Calculated properties

According to r²SCAN+rVV10, Cs2SiSe4 (space group C2/m) has a V_zz(Si) of -3.33 ×10²¹ V/m² and an EFG asymmetry (Si) of 0.27.

According to r²SCAN+rVV10, C95Si5 glass (2.289 g/cm3) (remark: a learned potential made the glass) has a harmonic specific heat at 100 K of 0.147 J g⁻¹ K⁻¹, a harmonic specific heat at 150 K of 0.297 J g⁻¹ K⁻¹, a harmonic specific heat at 200 K of 0.458 J g⁻¹ K⁻¹, a harmonic specific heat at 250 K of 0.616 J g⁻¹ K⁻¹, a harmonic specific heat at room temperature of 0.764 J g⁻¹ K⁻¹ and a harmonic specific heat at 400 K of 1.02 J g⁻¹ K⁻¹.